First-principles data

Crystal; Symmetry; Functional; Result
GeSbSe3; R3m, No. 160; r2SCAN+rVV10; "unit-cell volume (hexagonal axes, 15 atoms) 370.1 Å³; volume per atom 24.67 Å³"
CH3PBr2; Cm, No. 8; r2SCAN+D4; "unit-cell volume 282.0 Å³; number of atoms in the cell 14; volume per atom 20.14 Å³"
Sc6B6N2HF; R3m; r²SCAN; unit-cell volume (hexagonal axes, Z = 3) 516.0 Å³
BaH4I2O10·2H2O; C2/c; r²SCAN; unit-cell volume (Z = 4) 961.4 Å³